ZrCuSiAs (P4/nmm, No. 129), hole transport by r2SCAN + spin-orbit coupling (remark: The undoped crystal's own electrons and holes change the coefficient by 10 μV/K or more up to 10²¹ per cm³ at 300 K, up to 10²¹ at 600 K and up to 10²¹ at 900 K, and the second set's often at heavier doping and lower temperature too. Those values, of which some even have their sign reversed, hang on the overlap, and on giving electrons and holes the same relaxation time. r2SCAN can close a real gap. HSE06 gives these bands no gap) → absolute Seebeck coefficient S(T = 300 K) at doping level N = 1e+19 cm⁻³ -7 uV/K, absolute Seebeck coefficient S(T = 300 K) at doping level N = 1e+21 cm⁻³ -16 uV/K
AuAlTe2 (Ibam), holes by r2SCAN + spin-orbit coupling → absolute Seebeck coefficient S(T = 300 K) at doping level N = 1e+18 cm⁻³ 403 uV/K, absolute Seebeck coefficient S(T = 300 K) at doping level N = 1e+19 cm⁻³ 213 uV/K, absolute Seebeck coefficient S(T = 300 K) at doping level N = 1e+20 cm⁻³ 68 uV/K, absolute Seebeck coefficient S(T = 300 K) at doping level N = 1e+21 cm⁻³ 27 uV/K
Mo3Se4S2 (P3m1, No. 156), conduction electrons by r2SCAN + spin-orbit coupling (remark: The undoped crystal's own electrons and holes change the coefficient by 10 μV/K or more up to 10¹⁸ per cm³ at 600 K and up to 10¹⁹ at 900 K, and the second set's often at heavier doping and lower temperature too. Those values hang on the gap, and on giving electrons and holes the same relaxation time. r2SCAN usually makes a gap too narrow. HSE06 gives these bands a gap of 0.83 eV) → absolute Seebeck coefficient S(T = 300 K) at doping level N = 1e+18 cm⁻³ -493 uV/K, absolute Seebeck coefficient S(T = 300 K) at doping level N = 1e+19 cm⁻³ -295 uV/K, absolute Seebeck coefficient S(T = 300 K) at doping level N = 1e+20 cm⁻³ -105 uV/K, absolute Seebeck coefficient S(T = 300 K) at doping level N = 1e+21 cm⁻³ -9 uV/K
SnGe4O9 (C2), electrons by r2SCAN + spin-orbit coupling → absolute Seebeck coefficient S(T = 300 K) at doping level N = 1e+18 cm⁻³ -606 uV/K, absolute Seebeck coefficient S(T = 300 K) at doping level N = 1e+19 cm⁻³ -410 uV/K, absolute Seebeck coefficient S(T = 300 K) at doping level N = 1e+20 cm⁻³ -231 uV/K, absolute Seebeck coefficient S(T = 300 K) at doping level N = 1e+21 cm⁻³ -98 uV/K
Ba5SrO6 (C2/m, No. 12), conduction electrons by r2SCAN + spin-orbit coupling → absolute Seebeck coefficient S(T = 300 K) at doping level N = 1e+18 cm⁻³ -516 uV/K, absolute Seebeck coefficient S(T = 300 K) at doping level N = 1e+19 cm⁻³ -320 uV/K, absolute Seebeck coefficient S(T = 300 K) at doping level N = 1e+20 cm⁻³ -141 uV/K, absolute Seebeck coefficient S(T = 300 K) at doping level N = 1e+21 cm⁻³ -34 uV/K
TlZrF5 (P2_1/c, No. 14), hole transport by r2SCAN + spin-orbit coupling → absolute Seebeck coefficient S(T = 300 K) at doping level N = 1e+18 cm⁻³ 623 uV/K, absolute Seebeck coefficient S(T = 300 K) at doping level N = 1e+19 cm⁻³ 426 uV/K, absolute Seebeck coefficient S(T = 300 K) at doping level N = 1e+20 cm⁻³ 233 uV/K, absolute Seebeck coefficient S(T = 300 K) at doping level N = 1e+21 cm⁻³ 72 uV/K
Hf2Ni2GaBi (I-42d, No. 122), hole transport by r2SCAN + spin-orbit coupling (remark: The undoped crystal's own electrons and holes change the coefficient by 10 μV/K or more up to 10¹⁹ per cm³ at 600 K and up to 10²⁰ at 900 K, and the second set's often at heavier doping and lower temperature too. Those values, of which some even have their sign reversed, hang on the gap, and on giving electrons and holes the same relaxation time. HSE06 gives these bands a gap of 0.42 eV) → absolute Seebeck coefficient S(T = 300 K) at doping level N = 1e+18 cm⁻³ 585 uV/K, absolute Seebeck coefficient S(T = 300 K) at doping level N = 1e+19 cm⁻³ 390 uV/K, absolute Seebeck coefficient S(T = 300 K) at doping level N = 1e+20 cm⁻³ 212 uV/K, absolute Seebeck coefficient S(T = 300 K) at doping level N = 1e+21 cm⁻³ 69 uV/K
SrAg2SiSe2S2 (C2, No. 5), hole transport by HSE06 + spin-orbit coupling → absolute Seebeck coefficient S(T = 300 K) at doping level N = 1e+18 cm⁻³ 375 uV/K, absolute Seebeck coefficient S(T = 300 K) at doping level N = 1e+19 cm⁻³ 187 uV/K, absolute Seebeck coefficient S(T = 300 K) at doping level N = 1e+20 cm⁻³ 57 uV/K